r2SCAN+rVV10 predicts that YPoCl (Pmmn) has a unit cell volume of 206.4 Å³, a number of formula units Z of 2 and a volume per atom of 34.40 Å³.
PET-OMat-S (machine-learned potential) predicts that Pb<sub>2</sub>ZnSn<sub>2</sub>S<sub>5</sub> (R-3m) has a cell volume V (hexagonal axes) of 718.0 Å³ and a number of atoms in the cell of 30.
HSE12 predicts that Pd<sub>8</sub>Al (I4/mmm) has a volume of the unit cell of 264.2 Å³, a number of formula units Z of 2 and a volume per atom of 14.68 Å³.
r2SCAN meta-GGA gives Sc3Zr2Pt3 (P63/mcm) a cell volume (16 atoms) of 315.2 Å³.
DFT (PBEsol) predicts that Sr3S2Se (P-3m1) has a unit-cell volume (Z = 1) of 165.6 Å³ and a volume per atom of 27.59 Å³.
r2SCAN+rVV10 predicts that RbSrBr3 (Pnma) has a unit cell volume (Z = 4) of 749.4 Å³.
HSE06 hybrid DFT gives Mg<sub>2</sub>CuAs<sub>2</sub>O<sub>8</sub> (P-1) a cell volume of 157.4 Å³, a number of formula units Z of 1 and a volume per atom of 12.10 Å³.
r2SCAN+U gives Na<sub>2</sub>TlMnO<sub>4</sub> (P2/m) a unit cell volume (Z = 1) of 97.04 Å³ and a volume per atom of 12.13 Å³.
r2SCAN+rVV10 predicts that Ac2AsP (R-3m) has a cell volume V (hexagonal axes, 12 atoms) of 384.6 Å³.
SevenNet-0 (machine-learned potential) gives PdNi (R-3m) a unit cell volume (hexagonal axes) of 80.65 Å³ and a number of atoms in the cell of 6.
HSE06+D3 predicts that Cu<sub>3</sub>Ga<sub>3</sub>Te<sub>2</sub>I<sub>8</sub> (C222) has a cell volume V of 1017 Å³ and a number of atoms in the cell of 32.
HSE06 hybrid DFT gives Mg4RhAg (P4/mmm) a cell volume of 108.9 Å³ and a number of formula units Z of 1.
DFT-LDA gives SrAuSn (P6<sub>3</sub>/mmc) (remark: doubtful: it relaxed to a cell whose proportions differ from the given one's by over 8%) a cell volume (Z = 2) of 152.7 Å³.
r2SCAN meta-GGA gives Pb<sub>3</sub>WO<sub>6</sub> (P2<sub>1</sub>/c) a unit cell volume (20 atoms) of 307.2 Å³.
r2SCAN meta-GGA predicts that HfTiNbGa (P4mm) has a cell volume (4 atoms) of 71.48 Å³.
PET-OMat-S (machine-learned potential) gives Ca<sub>2</sub>AlCoO<sub>5</sub> (P1) (remark: not the ground state) a conventional cell volume (Z = 2) of 214.9 Å³.